Calculated properties

Compound & Symmetry & Theory & Intensity reflection coefficient at 450 nm [%] & Intensity reflection coefficient at 550 nm [%] & Intensity reflection coefficient at 633 nm [%] & Intensity reflection coefficient at 650 nm [%] \\
\hline
ordered InSb₀.₇₅As₀.₂₅ & P-43m & r2SCAN+rVV10 & 39 & 39 & 40 & 41 \\
In₆MgCa₂ & P6/mmm & r2SCAN & 71 & 72 & 74 & 74 \\
Ga₂Mg₃Ca & Immm & r2SCAN & 66 & 66 & 65 & 65 \\
Au₂RhMg₄ & R-3m & r2SCAN & 56 & 65 & 64 & 63 \\
Bi₃La₄Sr₂O₂ & I4/mmm & r2SCAN+rVV10 & 39 & 33 & 26 & 25 \\
FeMnTi₂ & Fm-3m & r2SCAN & 43 & 47 & 48 & 48 \\
SnBi₂Ag₃Se₆ & C2/m & r2SCAN & 58 & 54 & 48 & 47 \\
Pt₆Pd₂B & Fm-3m & r2SCAN & 60 & 69 & 70 & 71 \\
La2Au4Zn3In & P-4m2 & r2SCAN & 52 & 60 & 66 & 67 \\
VBaP & P4/nmm & r2SCAN+rVV10 & 31 & 35 & 39 & 39 \\
Ti₅Mg₂C₃ & R-3m & r2SCAN & 41 & 43 & 45 & 44 \\
Zn₆ZrMg₅ & Cmmm & r2SCAN & 65 & 66 & 68 & 68 \\
Au₂Nb₄CN & P-3m1 & r2SCAN & 56 & 54 & 54 & 54 \\
Pt6Cu5Al & Cmmm & r2SCAN & 54 & 56 & 59 & 60 \\
PtPd₃La₂Si₄ & P-4m2 & r2SCAN & 44 & 44 & 51 & 52 \\
LaSc & P4/mmm & r2SCAN & 54 & 58 & 62 & 62 \\